DFT results

Q: What does r²SCAN give for the covellite cupric sulfide(10$\bar{1}$1) surface (terminated by CuS over Cu)?
A: The mean tensile surface stress (τ$_{11}$ + τ$_{22}$)/2 is 1.0 N/m.

Task: estimate the r2SCAN shifted to the HSE06 gap result for tetragonal strontium zirconium oxide.
Answer: static index of refraction (electronic only) 1.98, clamped-ion dielectric permittivity ε(∞) 3.94, RI at 589 nm 2.02, birefringence Δn at long wavelengths 0.019, optical anisotropy Δn (589 nm) 0.020 and V-number 38

Q: What does r2SCAN + spin-orbit coupling give for tetragonal calcium acetylide (CaC$_{2}$) [#139]?
A: The undoped electrical conductivity over relaxation time along the a axis at 900 K is 0.00039 ×10¹⁸ per Ω m s and the undoped conductivity σ along lattice vector c divided by scattering time τ at 900 K is 0.00062 ×10¹⁸ per Ω m s.

Q: What does r2SCAN+rVV10 give for monoclinic Sn$_{2}$Hg$_{3}$Rb$_{2}$S$_{8}$ [#14]?
A: The single-crystal elastic constant C11 is 43.9 GPa, the single-crystal elastic constant C12 is 17.4 GPa, the single-crystal elastic constant C13 is 11.6 GPa, the single-crystal elastic constant C22 is 33.9 GPa, the single-crystal elastic constant C23 is 9.7 GPa and the single-crystal elastic constant C33 is 30.5 GPa.

Q: What does r²SCAN give for La8CoIr2 [C2/m]?
A: The ε′(633 nm) is -7.0 and the imaginary part of the relative permittivity at 633 nm is 20.

Task: estimate the r²SCAN result for Hf4C2SbS [P-6m2].
Answer: electric field gradient (EFG) V$_{zz}$ at carbon nuclei 0.27 ×10²¹ V/m², C-site field-gradient asymmetry parameter 0.00, electric field gradient (EFG) V$_{zz}$ at antimony nuclei -14.7 ×10²¹ V/m², Sb-site field-gradient asymmetry parameter 0.00, Sb quadrupolar coupling magnitude 193 MHz and frequency of the uppermost Sb NQR line 58.0 MHz

Task: estimate the r²SCAN result for Ca2Pd3O8 [R-3m] (at 600 K).
Answer: median heat-carrier MFP 35 nm, thermal-conductivity-weighted median phonon group velocity 3.3 km/s and thermal-conductivity-weighted median phonon lifetime 9.6 ps

Q: What does PBEsol+D3 give for rhombohedral In$_{2}$Mg$_{3}$O$_{6}$ [#160]?
A: The formation energy from the elements is -2.31 eV per atom.